First-principles data

Compound; Symmetry; Functional; Cell volume V [Å³]; Number of formula units Z
BaCaMg4Sb4; P2/m; PET-OMat-S (machine-learned potential); 310.9; 1